DFT results

| compound | symmetry | case | method | remark | formation energy [eV/atom] | experiment |
|---|---|---|---|---|---|---|
| Tc2TiZr2 | I4/mmm, no. 139 | - | DFT (LDA) | - | -0.31 | - |
| NaLaSe2 | R-3m | - | DFT-r2SCAN | - | -2.03 | - |
| NiCs2O3 | Cmc2_1, no. 36 | - | r2SCAN+rVV10 | - | -1.22 | - |
| W3Nb | Fm-3m, no. 225 | - | DFT-r2SCAN | - | -0.06 | - |
| Na2BaSb4O8 | P-4 | - | DFT-r2SCAN | - | -1.71 | - |
| spinel Fe2NiO4 | - | - | r2SCAN+U | - | -1.48 | formation enthalpy -258.1 kcal/mol, or -1.599 eV/atom (trevorite) |
| CuCsTe | Cmcm, no. 63 | - | DFT-r2SCAN | - | -0.64 | - |
| Rb2SnO6H6 | R-3, no. 148 | - | r2SCAN+rVV10 | - | -1.48 | - |
| LiP2 | P2/m, no. 10 | - | DFT-r2SCAN | - | -0.35 | - |
| Ag2Na2O3 | Pmma, no. 51 | - | DFT-r2SCAN | - | -0.75 | - |
| BiSr3BO3 | P6_3/mmc, no. 194 | - | DFT-PBE | - | -2.29 | - |
| UThAs2 | P4/mmm, no. 123 | - | DFT-r2SCAN | - | -1.39 | - |
| CrBO3 | R-3c, no. 167 | - | r2SCANh | - | -2.59 | - |
| Pb2OF2 | P4_2/nmc, no. 137 | - | DFT-r2SCAN | - | -2.05 | - |
| TiNbN2 | P-6m2 | - | DFT-PBEsol | doubtful: it includes the strain energy of another functional's geometry | -1.70 | - |
| V7Rh | Im-3m | - | DFT-r2SCAN | - | -0.19 | - |
| anti-Ruddlesden–Popper Ba4As2O | - | - | DFT-r2SCAN | - | -1.77 | - |
| AgRh3 | P4/mmm, no. 123 | - | MACE-MPA-0 (machine-learned potential) | - | 0.15 | - |
| Co2Sr3O5Cl2 | Immm, no. 71 | - | r2SCAN+U+rVV10 | - | -2.30 | - |
| PtIr3 | Pm-3m, no. 221 | - | DFT (LDA) | doubtful: it includes the strain energy of another functional's geometry | 0.10 | - |
| ZnB2S4 | I-4, no. 82 | - | DFT-PBE | - | -0.49 | - |
| α-Bi2O3 | P2_1/c, no. 14 | - | r2SCAN+rVV10 | - | -1.35 | formation enthalpy -574 kJ/mol (monoclinic, 298 K) |
| Tl2SnTe5 | I4/mcm | - | r2SCAN+rVV10 | - | -0.24 | - |
| V2Y3N6 | I4/mmm, no. 139 | - | DFT-PBEsol | - | -1.50 | - |
| FeSrRbO3 | Cmce, no. 64 | - | PBE+U | - | -2.20 | - |
| AlEuF5 | C2/c, no. 15 | - | DFT-r2SCAN | - | -3.94 | - |
| ZnSe | P6_3/mmc, no. 194 | - | TPSS | doubtful: it includes the strain energy of another functional's geometry | -0.43 | ZnSe (F-43m): formation enthalpy -164.54 kJ/mol (298 K) |
| MoTiN2 | P-6m2, no. 187 | - | DFT-PBE | - | -1.00 | - |
| LaIrGa2Si | I4mm | - | DFT-r2SCAN | - | -0.80 | - |
| 4Hb-TaSe2 | P6_3/mmc, no. 194 | freestanding sheet, 1-layer-thick film | r2SCAN+D3(BJ) | - | -0.81 | - |
| Sn3AgBa | I4mm, no. 107 | - | DFT-r2SCAN | - | -0.44 | - |
| TaCs2SbO6 | C2/m, no. 12 | - | DFT-r2SCAN | - | -2.28 | - |